First-principles data

Li3NpBr8 (C2/m); r2SCAN+rVV10; intralayer hole effective mass 6.1 mₑ; m*_DOS,h 8.5 mₑ; effective valence band density of states (300 K) 6.2e+20 cm^-3; spacing between the uppermost valence band and the next one of like spin 0.00 eV; energy spacing ΔE between the α- and β-spin valence-band tops 0.00 eV